When SrNa2SiS3Se (Cm) is calculated with PET-MAD-S 1.6 (machine-learned potential), the minimum optical phonon frequency ω_min at the Γ point (imaginary modes negative) is 69.79 1/cm.
When ScPt2Zn (I4/mmm) is calculated with PET-MAD-S 1.6 (machine-learned potential), the minimum optical phonon frequency ω_min at the Γ point (imaginary modes negative) is 94.18 1/cm.
When Pt4Zn3Al (I4/mmm) is calculated with SevenNet-0 (machine-learned potential), the minimum optical phonon frequency ω_min at the Γ point (imaginary modes negative) is 54.31 1/cm.
We ran r²SCAN on Ga6P3As2Sb (P3m1) and found that its minimum optical phonon frequency ω_min at the Γ point (imaginary modes negative) is 38.54 1/cm, its lattice thermal conductivity at room temperature, averaged over x, y and z is 24.02 W m⁻¹ K⁻¹, its 300 K lattice thermal conductivity (LTC) transverse to the c axis is 29.02 W m⁻¹ K⁻¹ and its isotropic average of the lattice thermal conductivity tensor at room temperature in the absence of isotopic disorder is 24.68 W m⁻¹ K⁻¹.
When half-Heusler ZrPtSn (-3% uniaxial strain along [001]) is calculated with r²SCAN, the minimum optical phonon frequency ω_min at the Γ point (imaginary modes negative) is 166.8 1/cm.
When Na2LiSb (F-43m) is calculated with PBEsol (remark: doubtful), the minimum optical phonon frequency ω_min at the Γ point (imaginary modes negative) is 114.0 1/cm, the orientationally averaged electronic relative permittivity εr,∞ is 9.637 and the static refractive index n(0) averaged over directions is 3.104.
We ran HSE06 on Ca2Au2AsSb (P3m1) and found that its minimum optical phonon frequency ω_min at the Γ point (imaginary modes negative) is 43.50 1/cm.
When NaAgGa2S2Te2 (C2) is calculated with HSE06, the minimum optical phonon frequency ω_min at the Γ point (imaginary modes negative) is 31.56 1/cm.